Calculated properties

Task: estimate the HSE06+D3 result for YLuCl2Br4 (C2, No. 5) (under biaxial strain of +1.5% in the (001) plane).
Answer: longest distance from Y to its first shell of neighbours 2.804 Å and strain normal to the (001) plane -0.492 %